Simulation summary

formula	space group	method	result	measured
La10In3Sn3	#189	r2SCAN meta-GGA	energy above the convex hull 38 meV/atom; atomisation energy per atom 4.17 eV/atom; DOS at the Fermi level 0.67 per eV per atom; Sommerfeld parameter γ from the bare DOS at E_F 25.4 mJ/(mol K²); crystal density 6.21 g/cm³; energy of formation including the spin-orbit interaction -0.661 eV/atom	-
Sr2ZnBi5	I4mm	r²SCAN+rVV10	energy above the convex hull 124 meV/atom; atomisation energy per atom 2.72 eV/atom; DOS at the Fermi level 0.52 per eV per atom; Sommerfeld parameter γ from the bare DOS at E_F 9.76 mJ/(mol K²); crystal density 8.61 g/cm³; energy of formation including the spin-orbit interaction -0.427 eV/atom	-
Y2Nb4Zn3C3	C2/c	r2SCAN meta-GGA	energy above the convex hull 29 meV/atom; atomisation energy per atom 5.65 eV/atom; DOS at the Fermi level 0.43 per eV per atom; Sommerfeld parameter γ from the bare DOS at E_F 12.1 mJ/(mol K²); crystal density 6.85 g/cm³	-
RhPd5	P4/mmm	r2SCAN meta-GGA	energy above the convex hull 23 meV/atom; atomisation energy per atom 4.30 eV/atom; DOS at the Fermi level 1.13 per eV per atom; Sommerfeld parameter γ from the bare DOS at E_F 15.96 mJ/(mol K²); crystal density 11.84 g/cm³	-
La2Co2Si	C2/c	r2SCAN meta-GGA	energy above the convex hull 136 meV/atom; atomisation energy per atom 4.67 eV/atom; DOS at the Fermi level 0.30 per eV per atom; Sommerfeld parameter γ from the bare DOS at E_F 3.55 mJ/(mol K²); crystal density 7.17 g/cm³	-
Gd2Pt3InGa4	#36	r2SCAN meta-GGA	energy above the convex hull 0.0 meV/atom; atomisation energy per atom 4.84 eV/atom; DOS at the Fermi level 0.42 per eV per atom; Sommerfeld parameter γ from the bare DOS at E_F 9.9 mJ/(mol K²); crystal density 11.46 g/cm³; energy of formation including the spin-orbit interaction -0.945 eV/atom	-
ScMoMn4	#216	r2SCAN meta-GGA	energy above the convex hull 118 meV/atom; atomisation energy per atom 3.72 eV/atom; DOS at the Fermi level 0.95 per eV per atom; Sommerfeld parameter γ from the bare DOS at E_F 13.44 mJ/(mol K²); crystal density 6.63 g/cm³	-
Ba3Pd7Ge4	#12	r2SCAN meta-GGA	energy above the convex hull 110 meV/atom; atomisation energy per atom 4.20 eV/atom; DOS at the Fermi level 0.51 per eV per atom; Sommerfeld parameter γ from the bare DOS at E_F 16.9 mJ/(mol K²); crystal density 7.80 g/cm³	-
Hf3TaMn3Fe5	#156	r2SCAN meta-GGA	energy above the convex hull 61 meV/atom; atomisation energy per atom 5.15 eV/atom; DOS at the Fermi level 0.50 per eV per atom; Sommerfeld parameter γ from the bare DOS at E_F 14.2 mJ/(mol K²); crystal density 11.14 g/cm³; energy of formation including the spin-orbit interaction -0.149 eV/atom	-
AuCu3-type PuPb3	-	r2SCAN meta-GGA	energy above the convex hull 0.0 meV/atom; atomisation energy per atom 3.28 eV/atom; DOS at the Fermi level 1.18 per eV per atom; Sommerfeld parameter γ from the bare DOS at E_F 11.12 mJ/(mol K²); crystal density 12.5 g/cm³; energy of formation including the spin-orbit interaction -0.346 eV/atom	density 12.86 g/cm³ (probably ordered AuCu3 type, X-ray)
CuTi4N3	#194	r2SCAN meta-GGA	energy above the convex hull 78 meV/atom; atomisation energy per atom 6.10 eV/atom; DOS at the Fermi level 0.40 per eV per atom; Sommerfeld parameter γ from the bare DOS at E_F 7.44 mJ/(mol K²); crystal density 5.63 g/cm³	-
Ba2AlGe2	C2/m	r2SCAN meta-GGA	energy above the convex hull 51 meV/atom; atomisation energy per atom 3.67 eV/atom; DOS at the Fermi level 0.44 per eV per atom; Sommerfeld parameter γ from the bare DOS at E_F 5.15 mJ/(mol K²); crystal density 4.78 g/cm³	-
HfFeAl5	#123	r2SCAN meta-GGA	energy above the convex hull 26 meV/atom; atomisation energy per atom 4.48 eV/atom; DOS at the Fermi level 0.42 per eV per atom; Sommerfeld parameter γ from the bare DOS at E_F 7.00 mJ/(mol K²); crystal density 5.48 g/cm³; energy of formation including the spin-orbit interaction -0.338 eV/atom	-
Cs5Rb2OCl	#36	r²SCAN+rVV10	energy above the convex hull 67 meV/atom; atomisation energy per atom 1.95 eV/atom; DOS at the Fermi level 0.53 per eV per atom; Sommerfeld parameter γ from the bare DOS at E_F 11.25 mJ/(mol K²); crystal density 2.34 g/cm³	-
Y3As2	#164	r²SCAN+rVV10	energy above the convex hull 72 meV/atom; atomisation energy per atom 5.22 eV/atom; DOS at the Fermi level 0.44 per eV per atom; Sommerfeld parameter γ from the bare DOS at E_F 5.25 mJ/(mol K²); crystal density 5.07 g/cm³	-
Ca3IrGe3	#63	r2SCAN meta-GGA	energy above the convex hull 39 meV/atom; atomisation energy per atom 4.29 eV/atom; DOS at the Fermi level 0.42 per eV per atom; Sommerfeld parameter γ from the bare DOS at E_F 7.00 mJ/(mol K²); crystal density 5.78 g/cm³; energy of formation including the spin-orbit interaction -0.715 eV/atom	-
MnNi3	R-3m	r2SCAN meta-GGA	energy above the convex hull 24 meV/atom; atomisation energy per atom 4.48 eV/atom; DOS at the Fermi level 0.65 per eV per atom; Sommerfeld parameter γ from the bare DOS at E_F 6.16 mJ/(mol K²); crystal density 8.58 g/cm³	-
BaMgAl2Sn	#44	r2SCAN meta-GGA	energy above the convex hull 69 meV/atom; atomisation energy per atom 3.20 eV/atom; DOS at the Fermi level 0.25 per eV per atom; Sommerfeld parameter γ from the bare DOS at E_F 3.00 mJ/(mol K²); crystal density 4.18 g/cm³; energy of formation including the spin-orbit interaction -0.361 eV/atom	-
Na2PbInF8	#47	r2SCAN meta-GGA	energy above the convex hull 58 meV/atom; atomisation energy per atom 3.88 eV/atom; DOS at the Fermi level 0.10 per eV per atom; Sommerfeld parameter γ from the bare DOS at E_F 2.9 mJ/(mol K²); crystal density 5.56 g/cm³; energy of formation including the spin-orbit interaction -2.652 eV/atom	-
CaAl2Si2	#194	r2SCAN meta-GGA	energy above the convex hull 35 meV/atom; atomisation energy per atom 4.04 eV/atom; DOS at the Fermi level 0.15 per eV per atom; Sommerfeld parameter γ from the bare DOS at E_F 1.75 mJ/(mol K²); crystal density 2.36 g/cm³	CaAl2Si2 (CaAl2Si2 type, P-3m1): Sommerfeld coefficient 0.52 mJ/(mol K²) (relaxation calorimetry)
K8Rh3O8	#12	r2SCAN meta-GGA	energy above the convex hull 60 meV/atom; atomisation energy per atom 3.61 eV/atom; DOS at the Fermi level 0.64 per eV per atom; Sommerfeld parameter γ from the bare DOS at E_F 28.7 mJ/(mol K²); crystal density 3.15 g/cm³	-
Y4RuSe2	#63	r²SCAN+rVV10	energy above the convex hull 75 meV/atom; atomisation energy per atom 5.45 eV/atom; DOS at the Fermi level 0.61 per eV per atom; Sommerfeld parameter γ from the bare DOS at E_F 10.01 mJ/(mol K²); crystal density 5.78 g/cm³	-
Rh2HfAl	P4/mmm	r2SCAN meta-GGA	energy above the convex hull 79 meV/atom; atomisation energy per atom 6.22 eV/atom; DOS at the Fermi level 0.41 per eV per atom; Sommerfeld parameter γ from the bare DOS at E_F 3.84 mJ/(mol K²); crystal density 11.08 g/cm³; energy of formation including the spin-orbit interaction -1.018 eV/atom	-
V4AuGeN2	#187	r2SCAN meta-GGA	energy above the convex hull 77 meV/atom; atomisation energy per atom 5.22 eV/atom; DOS at the Fermi level 0.46 per eV per atom; Sommerfeld parameter γ from the bare DOS at E_F 8.64 mJ/(mol K²); crystal density 8.58 g/cm³; energy of formation including the spin-orbit interaction -0.779 eV/atom	-
La6RhPt5	#12	r2SCAN meta-GGA	energy above the convex hull 46 meV/atom; atomisation energy per atom 5.94 eV/atom; DOS at the Fermi level 0.47 per eV per atom; Sommerfeld parameter γ from the bare DOS at E_F 13.4 mJ/(mol K²); crystal density 9.90 g/cm³; energy of formation including the spin-orbit interaction -1.096 eV/atom	-
Ta4AuC2As	#187	r2SCAN meta-GGA	energy above the convex hull 35 meV/atom; atomisation energy per atom 7.24 eV/atom; DOS at the Fermi level 0.25 per eV per atom; Sommerfeld parameter γ from the bare DOS at E_F 4.80 mJ/(mol K²); crystal density 14.61 g/cm³; energy of formation including the spin-orbit interaction -0.574 eV/atom	-
Bi4Te5Se	C2/m	r²SCAN+rVV10	energy above the convex hull 99 meV/atom; atomisation energy per atom 2.75 eV/atom; DOS at the Fermi level 0.04 per eV per atom; Sommerfeld parameter γ from the bare DOS at E_F 0.9 mJ/(mol K²); crystal density 7.37 g/cm³; energy of formation including the spin-orbit interaction -0.140 eV/atom	-
Ti3Co2Sn3	#189	r2SCAN meta-GGA	energy above the convex hull 98 meV/atom; atomisation energy per atom 4.43 eV/atom; DOS at the Fermi level 0.66 per eV per atom; Sommerfeld parameter γ from the bare DOS at E_F 12.40 mJ/(mol K²); crystal density 7.57 g/cm³; energy of formation including the spin-orbit interaction -0.273 eV/atom	-
Ag4Te2S	#12	r2SCAN meta-GGA	energy above the convex hull 47 meV/atom; atomisation energy per atom 2.76 eV/atom; DOS at the Fermi level 0.16 per eV per atom; Sommerfeld parameter γ from the bare DOS at E_F 2.66 mJ/(mol K²); crystal density 7.32 g/cm³; energy of formation including the spin-orbit interaction -0.049 eV/atom	-
Ba3InSb2O9	#164	r2SCAN meta-GGA	energy above the convex hull 33 meV/atom; atomisation energy per atom 4.94 eV/atom; DOS at the Fermi level 0.05 per eV per atom; Sommerfeld parameter γ from the bare DOS at E_F 1.8 mJ/(mol K²); crystal density 6.93 g/cm³; energy of formation including the spin-orbit interaction -2.323 eV/atom	-
YRh4Sn3	R-3m	r2SCAN meta-GGA	energy above the convex hull 73 meV/atom; atomisation energy per atom 5.05 eV/atom; DOS at the Fermi level 0.43 per eV per atom; Sommerfeld parameter γ from the bare DOS at E_F 8.00 mJ/(mol K²); crystal density 9.94 g/cm³; energy of formation including the spin-orbit interaction -0.587 eV/atom	-
Rb2NaCaF6	#225	r2SCAN meta-GGA	energy above the convex hull 85 meV/atom; atomisation energy per atom 3.97 eV/atom; DOS at the Fermi level 1.12 per eV per atom; Sommerfeld parameter γ from the bare DOS at E_F 26.4 mJ/(mol K²); crystal density 3.33 g/cm³	-